Calculations on V5Se2S2 [C2/m, monoclinic] with DFT (PBEsol) yield a unit cell volume of 258.5 Å³, a number of formula units Z of 2 and a volume per atom of 14.36 Å³. Calculations on YSc2InC [P4/mmm, tetragonal] with mBEEF yield a cell volume of 103.0 Å³ and a number of formula units Z of 1. Calculations on V12Sn3P [Pmmm, orthorhombic] with r2SCAN meta-GGA yield a unit cell volume (Z = 1) of 232.8 Å³. With DFT-LDA, we obtain for zincblende CdTe a cell volume V (Z = 4) of 260.4 Å³.